First-principles data

Formula	Symmetry	Method	Remark	Bulk modulus B_0 [GPa]	experimental value
In2Ga2AsSb3	R-3m	DFT (r2SCAN)	-	61	-
PdPt5Fe2	I4/mmm	DFT (PBEsol)	not the ground state	246	-
silver perrhenate	I4_1/a	r2SCAN+rVV10	-	57	bulk modulus = 31 GPa
ScHfV2P2	I4mm	hybrid DFT (HSE06)	-	176	-
Sr2MgIr4Sn3	P-4m2	DFT (r2SCAN)	-	110	-
Hf2MoCu	Fm-3m	DFT (r2SCAN)	-	156	-
NdIr2Si2	I4/mmm	DFT (r2SCAN)	-	171	-
Li3AlMo2O6(AsO4)2	P-1	DFT (r2SCAN)	-	86	-
MgPd5Au2	I4/mmm	DFT (r2SCAN)	-	161	-
RuRhGaSn	F-43m	DFT (r2SCAN)	-	197	-
chalcopyrite copper aluminum disulfide	I-42d	DFT-LDA	-	99	bulk modulus = 94 GPa (chalcopyrite)
CaCu2S2	P-3m1	DFT (r2SCAN)	-	83	-
CoNi	R-3m	DFT (r2SCAN)	-	222	-
half-Heusler LiInSn	-	DFT (r2SCAN)	-	40	-
Ta2PdPt	Cmmm	DFT (r2SCAN)	-	245	-
K4CdAsP	R3m	PET-OMat-S (machine-learned potential)	-	15	-